crystal	symmetry	functional	net magnetic moment [μB/formula unit]
CsCrP2OS6	C2	r2SCAN+rVV10	3.00
VO	C2/m	r2SCAN+U	0.00